{"formula": "NaLi3Zr2S6", "sg": "C2/m", "xc": "r²SCAN shifted to the HSE06 gap", "computed absorption onset energy minus bandgap [eV]": 0.32, "direct optical absorption onset E_onset at 10 μm⁻¹ [eV]": 3.08, "linear absorption coefficient (direct transitions, 589 nm) [per μm]": 0.00, "theoretical maximum power conversion efficiency of a 0.5 μm thick solar cell from direct absorption [%]": 13.1}
{"formula": "C18H16BrNO4", "sg": "P21", "xc": "r²SCAN+rVV10 shifted to the HSE06 gap", "principal refractive index at 589 nm (axis inclined 10° to c)": 1.70, "refractive index along the b axis at 589 nm": 1.76, "n(589 nm) nearly ⊥ bc": 1.86}
{"formula": "ThCr2Si2-type BaRu2As2", "xc": "SevenNet-0 (machine-learned potential)", "mean atomic volume [Å³ per atom]": 22}
{"formula": "RbErZnTe3", "sg": "Cmcm", "xc": "r²SCAN+rVV10", "elastic stiffness C44 [GPa]": 4.8, "elastic stiffness C55 [GPa]": 20.2, "elastic stiffness C66 [GPa]": 17.2}
{"formula": "LaRu2Si2N", "sg": "I4/mmm", "xc": "r2SCAN meta-GGA", "color coordinate L*": 70, "colour parameter a*": -1, "color parameter b*": -2, "CIELAB chroma": 2}
{"formula": "RaPb2BrF5", "sg": "P4/nmm", "xc": "r²SCAN shifted to the HSE06 gap + SOC", "direct optical absorption onset E_onset at 1 μm⁻¹ [eV]": 4.16, "computed absorption onset energy minus bandgap [eV]": 0.27, "direct optical absorption onset E_onset at 10 μm⁻¹ [eV]": 4.58, "linear absorption coefficient (direct transitions, 589 nm) [per μm]": 0.00, "theoretical maximum power conversion efficiency of a 0.5 μm thick solar cell from direct absorption [%]": 0.0}
{"formula": "Tl3IF2", "sg": "P21/m", "xc": "r²SCAN+rVV10", "CBM effective mass [m_e]": 0.48}
{"formula": "Na2ZrS3", "sg": "C2/m", "xc": "HSE06 hybrid DFT", "computed Eg^dir [eV]": 2.86, "computed Eg (with SOC) [eV]": 2.68}